compound & symmetry & case & theory & result \\
\hline
WRhNi₂ & I4/mmm, no. 139 & - & PET-OMat-S (machine-learned potential) & lowest q = 0 optical phonon frequency ν_opt (minus sign if imaginary) 135.0 cm-1 \\
DyPtSn & P-62m, no. 189 & - & r²SCAN & imaginary part of the interband dielectric function at 0.5 eV 8.3; imaginary part of the interband dielectric function at 0.75 eV 6.7; imaginary part of the interband dielectric function at 1 eV 15; imaginary part of the interband dielectric function at 1.25 eV 23; imaginary part of the interband dielectric function at 1.5 eV 28; imaginary part of the interband dielectric function at 2 eV 20 \\
Sc₅Te₂ (010) & Cmcm, no. 63 & outermost layer Sc, subsurface Te and 2 Sc & r²SCAN & average surface energy 0.94 J m-2; directionally averaged mean tensile surface stress f -1.4 N/m \\
Y₃Cu₄Ge₂Si₂ & Immm, no. 71 & - & r²SCAN & mean imaginary part of the interband dielectric function from 800 to 2500 nm 18 \\